DFT results

1. orthorhombic RhGe: RPBE unit-cell volume (Z = 4) 126.2 Å³
2. CsHf3ZrN5 (R3m, rhombohedral): r²SCAN+rVV10 conventional cell volume (hexagonal axes, 30 atoms) 412.2 Å³
3. MgCdSi (I-4m2, tetragonal): PBE cell volume 137.6 Å³, number of formula units Z 2
4. Fe2CoNi (P2/m): PBEsol volume of the unit cell 43.47 Å³, number of atoms in the cell 4
5. Ba3HfSn2O9 (P4/mmm, tetragonal): PBEsol volume of the unit cell (Z = 1) 211.6 Å³, volume per atom 14.11 Å³
6. Bi4O5Se (P-1, triclinic): r²SCAN+rVV10 volume of the unit cell 350.8 Å³, number of formula units Z 2
7. Ca3PClIBr (Pmmm, orthorhombic): r²SCAN-L unit cell volume (7 atoms) 204.4 Å³
8. HfZrNb2 (Cmm2, orthorhombic): HSE06 conventional cell volume 162.7 Å³, number of formula units Z 2, volume per atom 20.34 Å³
9. CO2 (I-42d, tetragonal): PBE cell volume V 94.08 Å³, number of formula units Z 4, volume per atom 7.840 Å³
10. Rh5Cd (P4/mmm, tetragonal): HSE06 conventional cell volume 86.23 Å³, number of atoms in the cell 6
11. Sr2CuO2ClBr (I4mm, tetragonal): PBEsol cell volume 256.3 Å³, number of atoms in the cell 14, volume per atom 18.31 Å³
12. SrNi2ZnF8 (Cmmm, orthorhombic): r²SCAN cell volume 312.2 Å³, number of formula units Z 2
13. BaAu2Sb2 (P21/m, monoclinic): PBEsol unit cell volume 258.3 Å³, number of atoms in the cell 10
14. Ba3Mn2O5 (Immm, orthorhombic): CHGNet 0.3.0 (machine-learned potential) (remark: not the ground state; doubtful: it relaxed to a cell whose proportions differ from the given one's by over 8%) conventional cell volume (Z = 2) 358.7 Å³, volume per atom 17.94 Å³
15. AuSbTe3 (R-3m, rhombohedral): r²SCAN+rVV10 unit cell volume (hexagonal axes, 60 atoms) 1717 Å³, volume per atom 28.61 Å³
16. VMnCo6 (P-6m2): PET-OMat-S (machine-learned potential) unit cell volume (Z = 1) 85.05 Å³